Calculated properties

WMo2Te2Se4 in P3m1 was studied in r2SCAN+rVV10, where its cell volume per atom equals 22.9 Å^3/atom. Rh2GaAl in P4/mmm was studied in r2SCAN, where its cell volume per atom equals 13.3 Å^3/atom.